DFT results

We ran DFT (r2SCAN) on Fe3Al2Ge (iron aluminum germanide) (space group No. 164) (remark: doubtful) and found that its density of states within about 0.2 eV of the Fermi level is 0.832 states/eV per atom, its spin polarisation near the Fermi level is -65.94 %, its elastic constant C11 is -235.9 GPa, its elastic constant C12 is 32.17 GPa, its elastic constant C13 is -206.0 GPa and its elastic constant C33 is 76.44 GPa.
We ran DFT (PBEsol) on Mg2CdZnSe3S (space group No. 38) and found that its static dielectric constant is 8.6.
When HfNb5Mo6 (space group Immm) is calculated with DFT (r2SCAN), the nearest neighbours (Nb–Mo) is 2.77 Å and the nearest neighbours (Hf–Mo) is 2.82 Å.
When Ti3BTe (space group No. 11) is calculated with DFT (r2SCAN), the permittivity at 633 nm (ε1) is 3.1 and the permittivity at 633 nm (ε2) is 19.
We ran r²SCAN + spin-orbit coupling on holes in In6S7 (space group P21/m) (remark: The undoped crystal's own electrons and holes change the coefficient by 10 μV/K or more up to 10¹⁸ per cm³ at 600 K and up to 10¹⁹ at 900 K, and the second set's often at heavier doping and lower temperature too. Those values, of which some even have their sign reversed, hang on the gap, and on giving electrons and holes the same relaxation time. r2SCAN usually makes a gap too narrow. HSE06 gives these bands a gap of 0.81 eV) and found that its highest power factor over relaxation time (300 K) is 3.0 ×10¹⁰ W/(m K² s), its highest power factor over relaxation time (600 K) is 7.0 ×10¹⁰ W/(m K² s) and its highest power factor over relaxation time (900 K) is 9.9 ×10¹⁰ W/(m K² s).
We ran r²SCAN+U on spinel MnFe2O4 (space group Fd-3m) and found that its formation energy is -1.83 eV per atom. In experiments on MnFe2O4 (Fd-3m), the formation enthalpy is -1228.8 kJ/mol (cubic, 298 K).
When electrons in Ba2Ge (space group Pnma) is calculated with r²SCAN + spin-orbit coupling (remark: The undoped crystal's own electrons and holes change the coefficient by 10 μV/K or more up to 10¹⁸ per cm³ at 300 K, up to 10¹⁹ at 600 K and up to 10²⁰ at 900 K, and the second set's often at heavier doping and lower temperature too. Those values hang on the gap, and on giving electrons and holes the same relaxation time. r2SCAN usually makes a gap too narrow. HSE06 gives these bands a gap of 0.33 eV), the highest power factor over relaxation time (with a coefficient of at least 100 microvolt per K, 600 K) is 6.8 ×10¹⁰ W/(m K² s).
We ran r²SCAN+rVV10 on Ba2Ag2ThSe5 (barium silver thorium selenide) (space group No. 12) (at 300 K) and found that its median speed (heat carriers along the worst direction) is 1.0 km/s and its median lifetime (heat carriers along the worst direction) is 20 ps.
We ran DFT (r2SCAN) on K2Se5 (potassium selenide) (space group No. 12) and found that its volume is 29.2 Å³ per atom.
We ran DFT (r2SCAN) on ZnGa2SnP4 (zinc gallium tin phosphide) (space group No. 121) and found that its electronic permittivity by r2SCAN is 9.96.
We ran DFT (r2SCAN) on the Ba-Ag compound Ba4Ag (space group No. 87) and found that its mean Bader basin volume (Ba) is 52.3 Å³ and its mean Bader basin volume (Ag) is 50.3 Å³.
When VRh3 (space group Pm-3m) (+2.4% uniaxial strain along [001], other dimensions held) is calculated with hybrid DFT (HSE06), the lowest optical phonon at the zone centre (negative if imaginary) is 81.37 cm⁻¹.